* Al42.86O42.86N14.29 glass, N interstitial, mean over sites, Fermi level at the valence band's top, against N2 molecules: r2SCAN meta-GGA (remark: the same calculation in HSE06 failed its lab check in oxides; a learned potential made the glass) E_f (q = +1) 2.09 eV, E_f (q = 0) 3.10 eV, E_f (q = -1) 4.72 eV, E_f (q = -2) 7.14 eV, E_f (q = -3) 9.26 eV
* Zr16.67Si16.67O66.67 glass, N replacing O, mean over sites, Fermi level at the valence band's top, against N2 molecules and O2 molecules: r2SCAN meta-GGA (remark: the same calculation in HSE06 failed its lab check; a learned potential made the glass) E_f (q = +1) 4.15 eV, E_f (q = 0) 5.21 eV, E_f (q = -1) 6.63 eV
* Ti33.33O66.67 glass, H replacing O, mean over sites, Fermi level at the valence band's top, against H2 molecules and O2 molecules: HSE06 hybrid DFT (remark: this method failed its lab check; a learned potential made the glass) E_f (q = +1) 0.46 eV, E_f (q = 0) 4.11 eV
* Zr33.33O66.67 glass, interstitial Ru atom, mean over sites, Fermi level at the valence band's top, against hcp Ru: r2SCAN meta-GGA (remark: the same calculation in HSE06 failed its lab check; a learned potential made the glass) E_f (q = +4) -4.03 eV, E_f (q = +3) -3.04 eV, E_f (q = +2) -1.49 eV, E_f (q = +1) 1.10 eV, E_f (q = 0) 3.73 eV
* amorphous CaMgSi2O6, Ti on Mg's site, mean over sites, Fermi level at the valence band's top, against ω-Ti and hcp Mg: r2SCAN meta-GGA (remark: the same calculation in HSE06 failed its lab check; a learned potential made the glass) E_f (q = +2) -3.86 eV, E_f (q = +1) -1.78 eV, E_f (q = 0) 1.83 eV, E_f (q = -1) 6.07 eV
* InGaZnO4, neutral O vacancy (on the site with bonds of Ga 1.94, In 2.21, In 2.21, In 2.23 Å), ordered crystalline, charge 0: CCSD(T) embedded in RPA+ (remark: this method missed its lab check) E_f relative to half a free O2 molecule 5.24 eV
* Al40O60 glass, interstitial Na atom, mean over sites, Fermi level at the valence band's top, against bcc Na: r2SCAN meta-GGA (remark: the same calculation in HSE06 failed its lab check; a learned potential made the glass) E_f (q = +1) -2.75 eV, E_f (q = 0) 1.57 eV